Calculated properties

crystal; functional; strongest Raman line above 50 cm⁻¹ [cm⁻¹]; scattering efficiency of the strongest Raman line above 50 cm⁻¹ [10⁻⁹ per cm and steradian]; scattering efficiency of all the Raman lines above 50 cm⁻¹, longitudinal ones aside [10⁻⁹ per cm and steradian]; share of the strongest Raman line in the area of all above 50 cm⁻¹, longitudinal ones aside [%]
thortveitite-type In₂Si₂O₇; DFT-r2SCAN; 177; 15.3; 69.8; 22